DFT results

Zr2Mo3Si4 (P2_1/c) by DFT (r2SCAN) -> small-sphere absorption in water over the 400–700 nm range 15 μm²/μm³, small-sphere absorption in water over the 700–1350 nm range 5.0 μm²/μm³
TmScRh2Te2 (P-4m2), element: Te by r2SCAN+rVV10, harmonic -> RMS displacement of Te along one axis at 298 K (r2SCAN+rVV10) 0.068 angstrom
cubic BAs(110)/trigonal BaMg2Bi2(0001) heterointerface by r2SCAN+rVV10 with HSE06 band edges -> CBM of BAs relative to BaMg2Bi2 0.67 eV
amorphous silicon lanthanum titanium oxynitride (La/(Si+La+Ti) = 0.41, Ti/(Si+La+Ti) = 0.09, N/(N+O) = 0.33) by DFT (r2SCAN) (remark: a learned potential made the glass) -> form. energy -2.652 eV atom⁻¹